[r2SCAN+rVV10] C16H24Mn2N2O10 (P-1): average second-order on-site IFC of N atoms = 772 N/m, average second-order on-site IFC of H atoms = 228 N/m, average second-order on-site IFC of Mn atoms = 167 N/m, average second-order on-site IFC of C atoms = 839 N/m, average second-order on-site IFC of O atoms = 413 N/m
[r²SCAN] Na2CoS2 (Ibam): average second-order on-site IFC of Na atoms = 32 N/m, average second-order on-site IFC of Co atoms = 133 N/m, average second-order on-site IFC of S atoms = 99 N/m
[r²SCAN] O3 P1 Tl1 (P21/c): average second-order on-site IFC of Tl atoms = 28 N/m, average second-order on-site IFC of P atoms = 990 N/m, average second-order on-site IFC of O atoms = 358 N/m
[r²SCAN] K1 Li1 O1 (Cmce): average second-order on-site IFC of K atoms = 45 N/m, average second-order on-site IFC of Li atoms = 104 N/m, average second-order on-site IFC of O atoms = 109 N/m
[r²SCAN] C1 F1 N2 Y1 (Cmcm): average second-order on-site IFC of Y atoms = 196 N/m, average second-order on-site IFC of C atoms = 910 N/m, average second-order on-site IFC of N atoms = 520 N/m, average second-order on-site IFC of F atoms = 100 N/m
[r²SCAN] black dioptase (CuSiO3): average second-order on-site IFC of Cu atoms = 247 N/m, average second-order on-site IFC of Si atoms = 728 N/m, average second-order on-site IFC of O atoms = 342 N/m
[r2SCAN+rVV10] B1 K3 S3 (P21/c): average second-order on-site IFC of K atoms = 34 N/m, average second-order on-site IFC of B atoms = 280 N/m, average second-order on-site IFC of S atoms = 137 N/m
[r²SCAN] Ba1 S3 V1 (Cc): average second-order on-site IFC of Ba atoms = 46 N/m, average second-order on-site IFC of V atoms = 262 N/m, average second-order on-site IFC of S atoms = 118 N/m